DFT results

Within r2SCAN+U+rVV10, VBiTlBr6 [P-31c] is found to have a hole mass (in the ab plane) of 13 m_e and a hole mass (along c) of 5.4 m_e. Within r2SCAN+U, Ba3MnTa4O15 [P4/mbm] is found to have an electron density of states mass of 3.2 m_e, an effective density of conduction states at 300 K of 1.4e+20 per cm³, a distance to the next conduction band of its spin of 0.00 eV, a hole mass of 11 m_e, a hole density of states mass of 12 m_e and an effective density of valence states at 300 K of 1e+21 per cm³. AlIn3Cu4Se8 [P1] was studied in HSE06 with spin–orbit coupling, where its undoped Seebeck coefficient (best conducting, 600 K) equals -625 μV/K, its undoped Seebeck coefficient (best conducting, 900 K) equals -410 μV/K, its undoped Seebeck coefficient (second, 600 K) equals -642 μV/K, its undoped Seebeck coefficient (second, 900 K) equals -438 μV/K, its undoped Seebeck coefficient (third, 600 K) equals -599 μV/K and its undoped Seebeck coefficient (third, 900 K) equals -392 μV/K. Within r2SCAN with HSE06 band edges, N on S's site in SrGaAlS4 [P4/nbm] (remark: further charges may be stable) is found to have a unpaired electrons (charge +2) of 1, a unpaired electrons (charge 0) of 1 and a unpaired electrons (charge -1) of 0.00.